Au2 Pd2 Sn1 (No. 74) was studied in r2SCAN, where its ε′(633 nm) equals -6.8 and its ε2 at 633 nm equals 14.

BaAl2O4 (Ama2) was studied in r2SCAN, where its elastic stiffness constant C11 equals 169 GPa, its elastic stiffness constant C12 equals 73.9 GPa, its elastic stiffness constant C13 equals 40.4 GPa, its elastic stiffness constant C22 equals 169 GPa, its elastic stiffness constant C23 equals 67.9 GPa and its elastic stiffness constant C33 equals 132 GPa.

Within r2SCAN, Al2 Hf5 N3 (No. 166) is found to have a lattice parameter along the a axis of 3.175 Å, a c of 50.85 Å, a crystallographic density Dx of 11.09 g/cm3 and an average nearest-neighbour interatomic distance of 2.380 Å.

Au1 Ba3 P1 (No. 11) was studied in r²SCAN+rVV10, where its lightness in the CIE L*a*b* color space equals 61, its CIELAB a* (+ red, − green) equals -4, its CIE 1976 b* coordinate equals -5 and its chroma C* equals 7.

amorphous Hf₀.₇₆Ti₀.₁₃Al₀.₁₁O₁.₉₄₅ was studied in r²SCAN+rVV10 (remark: a learned potential made the glass), where its electronic dielectric constant equals 4.40 and its zero-frequency dielectric constant equals 21.1.

CrB-type NiB(010) on top of orthorhombic CaNb₂O₄(100) was studied in r²SCAN+rVV10 with HSE06 band edges (remark: this method failed a lab check: a barrier's change between two metals on one substrate), where its Schottky barrier to the conduction band equals 1.57 eV and its Schottky barrier to the valence band equals 0.518 eV.

Within LDA, Ag1 Au1 Sn1 (No. 216) is found to have a volume per atom of 21.1 Å³ per atom.

SrGa2Se4 (Cccm) was studied in r2SCAN, where its magnetic moment per atom equals 0.00 μB/atom.

Ag3 K1 Po2 (No. 12) was studied in r²SCAN+rVV10, where its mean atoms-in-molecules (AIM) basin volume for K equals 23.1 Å^3, its mean atoms-in-molecules (AIM) basin volume for Ag equals 21.0 Å^3 and its mean atoms-in-molecules (AIM) basin volume for Po equals 42.6 Å^3.

Ba2TaWO6 (Fm-3m) was studied in r²SCAN+U, where its F_vib including zero-point energy at 50 K equals 56 meV/atom, its F_vib including zero-point energy at 100 K equals 54 meV/atom, its F_vib including zero-point energy at 200 K equals 42 meV/atom, its F_vib including zero-point energy at 298 K equals 21 meV/atom, its F_vib including zero-point energy at 600 K equals -80 meV/atom and its F_vib including zero-point energy at 1000 K equals -271 meV/atom.

Within r²SCAN + SOC, Li7Co5O12 (P-1) is found to have a magnetocrystalline anisotropy K of 0.41 MJ/m³ and a magneto-crystalline anisotropy energy E_MCA of 0.24 meV per magnetic atom.

Ag2 La8 Sn1 (No. 12) was studied in r2SCAN, where its La 5d electron count per atom (filled states) equals 2.3, its occupied La 5d band centre relative to EF equals -1.11 eV, its La 4f electron count per atom (filled states) equals 0.1, its occupied La 4f band centre relative to EF equals -0.83 eV, its Ag 4d electron count per atom (filled states) equals 9.7 and its occupied Ag 4d band centre relative to EF equals -5.16 eV.

The (0001) surface of Sr2NBr (R-3m) (ending in half a plane of Br over Sr) was studied in r2SCAN, where its surface energy γ equals 0.53 J/m2.

Within r2SCAN, Ca1 Pt1 Zn2 (No. 62) is found to have an intensity reflection coefficient at 450 nm of 46 %, an intensity reflection coefficient at 550 nm of 54 %, an intensity reflection coefficient at 633 nm of 58 % and an intensity reflection coefficient at 650 nm of 59 %.

Within r2SCAN, ordered SrMg₀.₅Zn₀.₅ (No. 123) is found to have a shear modulus of elasticity of 14.9 GPa, a Young's modulus of 36.9 GPa, a Poisson's coefficient ν of 0.24, a crystallographic density Dx of 3.34 g/cm3, a bulk modulus under hydrostatic loading of 23.6 GPa and a Ranganathan–Ostoja-Starzewski anisotropy index of 0.93.

C3 Sc2 W2 (No. 12) was studied in r2SCAN, where its Sc 3d PDOS at EF (states/eV/Sc atom) equals 0.28, its W 5d PDOS at EF (states/eV/W atom) equals 0.47 and its C 2p PDOS at EF (states/eV/C atom) equals 0.12.

zinc-blende BePo was studied in HSE06, where its calculated minimum direct band gap equals 2.46 eV.

Within r2SCAN, Al1 Au4 Sn1 Zn2 (No. 166) is found to have an electric field gradient (EFG) Vzz at zinc nuclei of 4.99 ×10²¹ V/m², a zinc electric field gradient (EFG) asymmetry parameter of 0.00, a magnitude of the Zn quadrupole coupling constant of 14.7 MHz, a highest Zn NQR frequency of 4.42 MHz, an electric field gradient (EFG) Vzz at aluminum nuclei of 1.11 ×10²¹ V/m² and an aluminum electric field gradient (EFG) asymmetry parameter of 0.00.

Ca2Ni5Zn5 (Pmmm) was studied in r2SCAN, where its λ at the reflectance dip equals 450 nm and its dip reflectance equals 46 %.

O8 P2 Pa1 Rb1 (No. 147) was studied in r2SCAN, where its formation energy from the elements equals -2.87 eV/atom.

Within r²SCAN+rVV10, SrCaLa2S4 (P2/m) is found to have a magnitude of the Ca quadrupole coupling constant of 0.167 MHz and a highest Ca NQR frequency of 0.036 MHz.

Antimony-121 Mössbauer spectra of Bi4 Hg3 Sb2 (No. 2) was studied in r²SCAN+rVV10, where its site-averaged isomer shift δIS (rel. to InSb) equals -2.33 mm/s.

HgV2O6 (Amm2) was studied in HSE06, where its calculated direct gap Eg,dir equals 2.845 eV.

Al1 Si3 W2 (No. 99) was studied in r2SCAN, where its spin polarization of the current (negative for minority spin) equals 0.00 %, its lowest plasma frequency ωp along any direction equals 2.28 eV, its ħω_p (largest principal component) equals 4.06 eV, its electron mean free path–resistivity product λρ_0 equals 18.4 10⁻¹⁶ Ω m², its (ρλ)_min (best transport axis) equals 14.4 10⁻¹⁶ Ω m² and its worst-axis ρλ product equals 40.2 10⁻¹⁶ Ω m².

Within r2SCAN, Ca3 Nb1 O6 (No. 148) is found to have an intraband plasma frequency of 0.92 eV, a Fermi velocity vF (rms) of 0.74 ×10⁵ m/s, a resistivity–mean free path product (ρλ) of 45.2 ×10⁻¹⁶ Ω m², a ħω_p,min of 0.80 eV, a largest principal value of ωp of 0.97 eV and a ρ × λ (best axis) of 41.0 ×10⁻¹⁶ Ω m².

Within r2SCAN, S4 Si1 Sn1 Sr1 (No. 11) is found to have an electron band mass of 0.93 m_0.

Fe1 Mo3 N1 Pt1 (No. 198) was studied in r2SCAN, where its Mo 4d electron count per atom (filled states) equals 5.0, its occupied Mo 4d band centre relative to EF equals -3.04 eV, its Fe 3d electron count per atom (filled states) equals 6.5, its occupied Fe 3d band centre relative to EF equals -3.17 eV, its Pt 5d electron count per atom (filled states) equals 8.8 and its occupied Pt 5d band centre relative to EF equals -4.30 eV.

Within HISS, Be4 O3 S1 (No. 38) (+1% biaxial strain in the (001) plane) is found to have a calculated direct gap Eg,dir of 4.999 eV.

N2 Ta1 Ti1 (No. 164) was studied in PET-OMAD-S (machine-learned potential), where its formation energy from the elements equals -1.43 eV/atom.

C4 Rh1 Y3 (No. 71) was studied in r2SCAN, where its imaginary part of the interband dielectric function at 0.5 eV equals 9.3, its imaginary part of the interband dielectric function at 0.75 eV equals 9.3, its imaginary part of the interband dielectric function at 1 eV equals 16, its imaginary part of the interband dielectric function at 1.25 eV equals 16, its imaginary part of the interband dielectric function at 1.5 eV equals 15 and its imaginary part of the interband dielectric function at 2 eV equals 18.

Within r2SCAN, Bi1 Ir1 O6 Rh2 (No. 65) is found to have a formation energy from the elements of -0.96 eV/atom.

Gd2MoO3(SeO3)3 (P-1) was studied in r²SCAN shifted to the HSE06 gap, where its lowest photon energy with direct absorption coefficient α_dir ≥ 1 μm⁻¹ equals 4.27 eV, its calculated absorption threshold measured from the band-gap energy equals 0.06 eV, its lowest photon energy with direct absorption coefficient α_dir ≥ 10 μm⁻¹ equals 4.41 eV, its direct optical absorption coefficient α at λ = 589 nm equals 0.00 per μm and its maximum theoretical PV efficiency for a 0.5-micrometer-thick absorber (direct absorption only) equals 0.0 %.